DFT results

crystal & space group & method & result \\
\hline
CaScSn$_6$ & P4/mmm, #123 & N12 & unit cell volume (8 atoms) 194.8 Å³ \\
CdBe$_3$S$_3$Se & Pmm2, #25 & DFT (r2SCAN) & unit cell volume (8 atoms) 140.4 Å³ \\
SnSiS3 & R3c & rev-vdW-DF2 & unit cell volume (hexagonal axes) 793.8 Å³; number of atoms in the cell 30 \\
NaInO2 & R-3m & r2SCAN0 & unit cell volume (hexagonal axes, Z = 3) 145.2 Å³; volume per atom 12.10 Å³ \\
Sr$_3$CaPd$_4$Ag$_4$ & Pmm2, #25 & DFT (PBEsol) & unit cell volume 247.6 Å³; number of formula units Z 1 \\
Ta2W3CN4 & P3m1 & hybrid DFT (HSE06) & unit cell volume (Z = 1) 103.3 Å³ \\
ZnScN & I4/mmm & DFT (r2SCAN) & unit cell volume (24 atoms) 328.8 Å³; volume per atom 13.70 Å³ \\
Nb$_4$Co$_3$ & P6/mmm, #191 & DFT (PBEsol) & unit cell volume 98.95 Å³; number of atoms in the cell 7; volume per atom 14.14 Å³ \\
In$_2$BiAs & P-4m2, #115 & SCAN+rVV10 & unit cell volume 129.5 Å³; number of atoms in the cell 4 \\
aluminum arsenide & - & DFT (LDA) & unit cell volume (8 atoms) 178.6 Å³; volume per atom 22.32 Å³ \\
HfTi2C3 & P-3m1 & AM05 & unit cell volume (Z = 1) 63.98 Å³ \\
Cs2HfTe3 & Cmcm & DFT (PBE) & unit cell volume 1119 Å³; number of atoms in the cell 24 \\
Ag$_4$Zn$_2$Si$_2$Se$_3$S$_5$ & P1, #1 & DFT (PBEsol) & unit cell volume (16 atoms) 342.2 Å³; volume per atom 21.39 Å³ \\
YCu$_2$Si & I4/mmm, #139 & DFT (r2SCAN) & unit cell volume (Z = 4) 277.4 Å³ \\
K$_2$Bi$_3$Te$_6$ & C2/m, #12 & DFT (r2SCAN) & unit cell volume (22 atoms) 871.6 Å³ \\
cadmium thiogermanate & Cc, #9 & HSEsol & unit cell volume (44 atoms) 1015 Å³ \\